Simulation summary

SiTe2 (Ibam) | HSE06 hybrid DFT | calculated least direct gap 0.89 eV
Cu2HgGeSe3S (Cm) | GW (G₀W₀@HSE06) | quasiparticle weight at valence top 0.73 | quasiparticle weight at conduction bottom 0.77